Simulation summary

| compound | space group | system | method | remark | result | expt. |
|---|---|---|---|---|---|---|
| CuRbSe4 | P2_12_12_1 | - | r2SCAN+rVV10 | - | magnetic moment 0.00 μB per atom | - |
| V2Cu2O7 | P-1 | - | r2SCAN meta-GGA | - | highest phonon frequency 985 cm-1; highest longitudinal phonon frequency at gamma 985 cm-1; mean phonon frequency 387 cm-1; Debye temperature of the mean phonon frequency 742 K; widest phonon gap 144 cm-1; zero point energy 71.9 meV/atom | - |
| bixbyite In2O3 | - | - | optB86b-vdW | - | lattice constant a 10.212 Å | a = 10.117 Å (bixbyite) |
| Ir7RhNi2 | P3m1 | - | DFT (PBEsol) | - | volume 13.4 Å³ per atom | - |
| (010)-oriented Tl3S2 surface | Pm | - | r2SCAN+rVV10 | - | surface energy 0.47 J/m² | - |
| γ-eucryptite (LiAlSiO4) | Pc | - | r2SCAN meta-GGA | - | highest polar longitudinal frequency 1146 cm-1 | - |
| cubic TaBiBa2O6 | Fm-3m | - | MGGAC | - | electron effective mass 0.87 electron masses | - |
| (001)-oriented Ca2O2F2 surface | C2/m | F termination above Ca | r2SCAN meta-GGA | - | tensile surface stress averaged over directions 1.7 N/m | - |
| Y2Te3 | R-3m | - | HSE06 hybrid DFT | - | calculated band gap 1.58 eV | - |
| Zn2GdSiGe | P4/mmm | - | DFT-LDA | - | density of states within about 0.4 eV of the Fermi level 0.765 states/eV per atom; spin polarisation near the Fermi level -58.17 %; largest spin moment on one atom 6.847 μB | - |
| RhW2Ta3 | P4/mmm | - | r2SCAN meta-GGA | - | formation energy -0.24 eV per atom | - |
| Cu4Pd8Sc3Y | Immm | - | r2SCAN meta-GGA | - | longest distance from Cu to its first shell of neighbours 2.951 Å | - |
| K2RbOBr | P4/mmm | - | r2SCAN+rVV10 | - | electron mass (in the ab plane) 0.40 m_e; electron mass (along c) 0.37 m_e | - |
| Ga2Mg3Se6 | R3 | - | r2SCAN with spin–orbit coupling | - | valence spin splitting 28 meV; conduction spin splitting 0.00 meV | - |
| cubic Y2O3 | Ia-3 | Hf on Y's site next to interstitial O | HSE06 hybrid DFT | shallow levels aren't counted | highest stable charge 2 e; lowest stable charge -2 e | - |
| Ru6CuP4 | P-6m2 | - | r2SCAN meta-GGA | - | states at the Fermi level per eV per atom of its element (Ru 4d) 0.55; states at the Fermi level per eV per atom of its element (Cu 3d) 0.10; states at the Fermi level per eV per atom of its element (P 3p) 0.077 | - |